Simulation summary

At the r²SCAN level, ZrTaMo$_{2}$ (Fm$\bar{3}$m, no. 225) shows an electronic density of states near the Fermi level (within about 0.2 eV) of 1.132 states/eV per atom, an average Fermi velocity of 5.231 10⁵ m/s, an orientationally averaged unscreened plasma frequency of 8.021 eV and a ⟨ρλ⟩ (orientational average) of 5.213 10⁻¹⁶ Ω m².
At the HSE06+D3(BJ) level, ordered ScSi$_{0.5}$Ge$_{0.5}$Se$_{3}$ (R3, no. 146) shows a K$_{0}$ of 38 GPa.
According to revPBE+D3, kyawthuite (bismuth antimonate) (C2/c, no. 15) has an electronic dielectric constant of 5.62.
According to r2SCAN+rVV10, Rb$_{2}$BaSn$_{2}$Te$_{4}$ (C2/m, no. 12) has an energy above the convex hull of 14 meV per atom, an atomization energy per atom of 3.36 eV/atom, a mass density of 4.97 g/cc and a heat of formation with spin-orbit effects included of -1.037 eV/atom.
At the r2SCAN+rVV10 level, Cs$_{3}$ScSb$_{2}$ (Ibam, no. 72) shows an average Bader charge of Cs of 0.69 e, an average Bader charge of Sc of 1.55 e and an average Bader charge of Sb of -1.81 e.
According to r2SCAN+U, doubly ordered perovskite NaHoNiWO$_{6}$ (at a temperature of 300 K) has a cubic-to-harmonic force ratio in percent at classical thermal displacements of 16, a Γ$_{4ph}$ as a percentage of Γ$_{total}$ for heat-carrying phonons of 5 and a percent of lattice heat conduction due to interband phonon tunneling of 9.
At the r2SCAN+rVV10 level, C$_{24}$H$_{22}$N$_{2}$O$_{22}$V$_{2}$ (P$\bar{1}$, no. 2) shows a net spin moment of 0.00 Bohr magnetons per atom.
At the HSE06 with spin–orbit coupling level, In$_{2}$GeTe$_{4}$ (I$\bar{4}$2m, no. 121) shows an intrinsic S at 300 K of -177 μV/K, an intrinsic S at 600 K of -98 μV/K and an intrinsic S at 900 K of -74 μV/K.
At the r2SCAN+rVV10 level, La$_{4}$CoBiSb (Cmcm, no. 63) shows a R at λ = 450 nm of 42 %, a R at λ = 550 nm of 41 %, a R at λ = 633 nm of 41 % and a R at λ = 650 nm of 41 %.
According to r²SCAN, dilute F incorporated on the C sublattice (F$_{C}$) in orthorhombic dimolybdenum carbide has a solution enthalpy at the solid solubility limit of 4.45 eV and a solute misfit volume of 4.6 Å³ per solute atom.
According to r2SCAN with HSE06 band edges, an Al-on-Cu antisite (Al$_{Cu}$) in ordered CuAlTe$_{0.5}$S$_{1.5}$ (C2, no. 5) (remark: further charges may be stable) has an E$_{ZPL}$ (hole capture, initial charge 0) of 1.42 eV, a Franck–Condon relaxation energy on hole trapping by the 0 charge state of 0.63 eV, a mean phonon energy of the q → q + 1 hole-capture transition with q = 0 of 33 meV, a Huang–Rhys factor (lower bound) for hole capture in the 0 charge state of 19.2, a ΔE$_{b}$ (classical, nonradiative hole capture, q = 0) of 0.25 eV and an emission peak energy for radiative hole capture in charge state 0 of 0.79 eV.
According to HISS, AlRhNiZn (Imm2, no. 44) has an electronic density of states near the Fermi level (within about 0.4 eV) of 0.287 states/eV per atom.